{"formula": "Ga₂InLi₂", "sg": "R3̄m", "xc": "GGA-PBE", "mass per unit volume [g cm⁻³]": 4.73, "decomposition energy ΔEd (compound minus competing phases) [meV per atom]": 60, "atomization energy per atom [eV/atom]": 2.36, "density of states at the Fermi level [per eV per atom]": 0.31}
{"formula": "TlBiS2", "sg": "R-3m", "xc": "r²SCAN", "mass per unit volume [g cm⁻³]": 7.26, "decomposition energy ΔEd (compound minus competing phases) [meV per atom]": -24, "atomization energy per atom [eV/atom]": 3.06}